Computed values

DFT (LDA) gives Cd<sub>2</sub>TeSe in P-4m2, tetragonal a unit cell volume (4 atoms) of 120.6 Å³.
DFT-HSE06 predicts that GaB<sub>3</sub>As<sub>3</sub>P in P3m1, trigonal has a cell volume V of 120.7 Å³ and a number of atoms in the cell of 8.
DFT-PBEsol predicts that TiHgS<sub>2</sub> in R-3m, rhombohedral has a volume of the unit cell (hexagonal axes) of 241.4 Å³, a number of formula units Z of 3 and a volume per atom of 20.12 Å³.
r2SCAN+rVV10 gives BaPtGe in P213 a unit-cell volume of 308.8 Å³, a number of formula units Z of 4 and a volume per atom of 25.73 Å³.
vdW-DF2 predicts that WMo<sub>5</sub>N<sub>3</sub> in P3m1, trigonal has a volume of the conventional unit cell (Z = 1) of 116.4 Å³.
PET-MAD-S 1.6+D3(BJ) (machine-learned potential) predicts that Fr3HCl2 in P-3m1 has a cell volume of 232.5 Å³ and a number of formula units Z of 1.
DFT-PBE predicts that Bi2ScTiO6 in R3 has a unit cell volume (hexagonal axes) of 398.4 Å³ and a number of atoms in the cell of 30.
DFT-r2SCAN predicts that Y<sub>3</sub>NiGe<sub>3</sub> in C2/m, monoclinic has a conventional cell volume of 577.4 Å³, a number of formula units Z of 4 and a volume per atom of 20.62 Å³.